When a native F interstitial in frankdicksonite (BaF2) is calculated with r²SCAN with HSE06 band edges (remark: further charges may be stable), the zero-phonon line (ZPL) for electron capture at q = 0 is 6.85 eV, the lattice reorganization energy λ (e⁻ capture, initial q = 0) is 1.26 eV, the average phonon energy for electron capture in charge state 0 is 31 meV, the lower bound on the electron–phonon coupling strength (Huang–Rhys S) for electron capture at defect charge 0 is 41.2, the classical ΔEb for nonradiative electron capture at charge 0 is 6.19 eV and the emission maximum assuming radiative electron capture by a center of charge 0 is 5.59 eV.